First-principles data

1. TiSnS$_{3}$Se (No. 6): HSE06+D3(BJ) unit cell volume (Z = 1) 125.1 Å³